Simulation summary

- cubic intermetallic NbRuCu4 (space group F-43m): PBEsol unit cell volume (Z = 4) 298.6 Å³
- tetragonal VNO (space group I41md): optB88-vdW unit cell volume 133.1 Å³, number of formula units Z 4, volume per atom 11.10 Å³
- tetragonal intermetallic FeCoNi2 (space group P4/mmm): r2SCAN unit-cell volume (Z = 1) 43.36 Å³
- orthorhombic Al3BSb2As2 (space group Amm2): PBEsol cell volume V (16 atoms) 372.4 Å³, volume per atom 23.27 Å³